Calculated properties

We ran DFT-r2SCAN on TaFeAl2 (Pmm2) and found that its net magnetic moment is 0.00 μB/formula unit.
We ran r²SCAN+rVV10 on BaHfN2 (P4/nmm) and found that its net magnetic moment is 0.00 μB/formula unit.
We ran DFT-r2SCAN on TmMoO4 (I41/amd) (remark: 4f moments left out) and found that its net magnetic moment is 0.00 μB/formula unit.
We ran r²SCAN+U+rVV10 on MnSnI4 (C2/m) and found that its net magnetic moment is 0.00 μB/formula unit.
When Mg3NF3 (Pm-3m) is calculated with DFT-r2SCAN, the net magnetic moment is 0.00 μB/formula unit.
When Ac3Cu2RuO9 (C2/m) is calculated with r²SCAN+U, the net magnetic moment is 0.00 μB/formula unit.
When GaHTe (Cmc21) is calculated with r²SCAN+D4, the net magnetic moment is 0.00 μB/formula unit.
When Ba2BiInSe5 (Cmc21) is calculated with DFT-HSE06, the net magnetic moment is 0.00 μB/formula unit.
We ran r²SCAN+rVV10 on CsTcH2Br8 (P-1) and found that its net magnetic moment is 0.00 μB/formula unit.
When K3RhH6F12 (R-3) is calculated with r²SCAN+rVV10, the net magnetic moment is 0.00 μB/formula unit.
We ran PBE0 on LiPbGaF6 (P-31c) and found that its net magnetic moment is 0.00 μB/formula unit.
We ran r²SCAN+U on Sr2FeSbO6 (I4/m) and found that its net magnetic moment is 0.00 μB/formula unit.